Compound	Symmetry	Case	experiment	Functional	Result
Sr2MgOsO6	I4/m	-	-	DFT-r2SCAN	density 6.61 g/cm^3; energy above the convex hull of competing phases -64 meV atom⁻¹; atomisation energy per atom 5.52 eV/atom; electronic DOS g(EF) 0.34 per eV per atom
NaHfON	R3m	-	-	DFT-r2SCAN	density 7.67 g/cm^3; atomisation energy per atom 5.98 eV/atom
Sr(OH)2·H2O	Pm	-	-	r2SCAN+rVV10	density 3.06 g/cm^3; energy above the convex hull of competing phases 31 meV atom⁻¹; atomisation energy per atom 4.13 eV/atom
KSbS3	Amm2	-	-	r2SCAN+rVV10	density 2.89 g/cm^3; energy above the convex hull of competing phases 234 meV atom⁻¹; atomisation energy per atom 3.05 eV/atom
Au4In7	P-43m	-	-	DFT-r2SCAN	density 9.58 g/cm^3; energy above the convex hull of competing phases 82 meV atom⁻¹; atomisation energy per atom 2.99 eV/atom; electronic DOS g(EF) 0.38 per eV per atom
B32 LiGa	-	-	-	DFT-r2SCAN	density 4.33 g/cm^3; atomisation energy per atom 2.57 eV/atom; electronic DOS g(EF) 0.08 per eV per atom
Sr3Hg	Pnma	-	-	DFT-PBE	density 4.30 g/cm^3; energy above the convex hull of competing phases 1 meV atom⁻¹; atomisation energy per atom 1.54 eV/atom; electronic DOS g(EF) 1.20 per eV per atom
Zr3TlH5	P4/nmm	no spin	-	r2SCAN+rVV10	density 7.68 g/cm^3; atomisation energy per atom 4.07 eV/atom; electronic DOS g(EF) 0.198 per eV per atom
FeCrVO7	P-1	-	-	r2SCAN+U	density 3.27 g/cm^3
BaGa6	Cmmm	-	-	DFT-r2SCAN	density 6.15 g/cm^3; energy above the convex hull of competing phases 82 meV atom⁻¹; atomisation energy per atom 3.01 eV/atom; electronic DOS g(EF) 0.38 per eV per atom
MgInBr3	Pnma	-	-	DFT-PBE	density 4.04 g/cm^3; energy above the convex hull of competing phases 10 meV atom⁻¹; atomisation energy per atom 2.76 eV/atom
LiLuSiO4 (lithium lutetium silicate)	I-4	-	-	DFT-r2SCAN	density 6.21 g/cm^3; energy above the convex hull of competing phases 131 meV atom⁻¹; atomisation energy per atom 6.25 eV/atom
Sc2FeIr5B2	P4/mbm	-	-	DFT-r2SCAN	density 14.11 g/cm^3; energy above the convex hull of competing phases -40 meV atom⁻¹; atomisation energy per atom 6.89 eV/atom; electronic DOS g(EF) 0.24 per eV per atom
Li2ZrWN4	I-4	-	-	DFT-r2SCAN	density 5.39 g/cm^3; energy above the convex hull of competing phases 78 meV atom⁻¹; atomisation energy per atom 5.54 eV/atom
V2WCl7	Cm	-	-	r2SCAN+U	density 3.69 g/cm^3
Mn4B3C	Amm2	-	-	DFT-PBE	density 6.72 g/cm^3; energy above the convex hull of competing phases 118 meV atom⁻¹; atomisation energy per atom 5.55 eV/atom; electronic DOS g(EF) 0.38 per eV per atom
Tl3PS4	I-43m	-	Tl3PS4 (K3PS4 type, Pnma): density 6.04 g/cm³ (X-ray density, X-ray diffraction)	r2SCAN+rVV10	density 5.98 g/cm^3; energy above the convex hull of competing phases 54 meV atom⁻¹; atomisation energy per atom 3.32 eV/atom
Na3NpO4	Fmmm	-	-	DFT-PBE	density 5.62 g/cm^3; energy above the convex hull of competing phases -38 meV atom⁻¹; atomisation energy per atom 4.88 eV/atom; electronic DOS g(EF) 0.17 per eV per atom
ZrRu3B2	P6/mmm	-	-	DFT-r2SCAN	density 9.16 g/cm^3; atomisation energy per atom 6.66 eV/atom; electronic DOS g(EF) 0.795 per eV per atom
cubic zirconium(IV) nitride	-	-	density 7.15 g/cm³ (cubic (c-Zr3N4))	DFT-r2SCAN	density 7.03 g/cm^3; atomisation energy per atom 6.92 eV/atom
Li2CaHfO4	I-4m2	-	-	DFT-PBEsol	density 5.31 g/cm^3
BaPdSn3	I4mm	-	-	DFT-r2SCAN	density 7.29 g/cm^3; energy above the convex hull of competing phases -55 meV atom⁻¹; atomisation energy per atom 3.86 eV/atom; electronic DOS g(EF) 0.35 per eV per atom
LaAlN2	P4/nmm	-	-	DFT-r2SCAN	density 6.09 g/cm^3; energy above the convex hull of competing phases 105 meV atom⁻¹; atomisation energy per atom 5.76 eV/atom
Be(OH)2 (beryllium hydroxide)	C2	-	Be(OH)2 (P212121): density 1.909 g/cm³, cohesive energy 517.98 kcal/mol (single crystal, atomization enthalpy at 298.15 K)	r2SCAN+rVV10	density 2.08 g/cm^3; energy above the convex hull of competing phases 45 meV atom⁻¹; atomisation energy per atom 4.66 eV/atom